{"formula": "sodium platinum oxide Na₂PtO₂", "sg": "Immm", "xc": "r2SCAN", "average QTAIM charge of Na [e]": 0.86, "average QTAIM charge of Pt [e]": 0.57, "average QTAIM charge of O [e]": -1.15}
{"formula": "Y₂Rh₃Au intermetallic", "sg": "R3̄m", "xc": "r2SCAN", "calculated band gap in the presence of spin-orbit coupling [eV]": 0.00}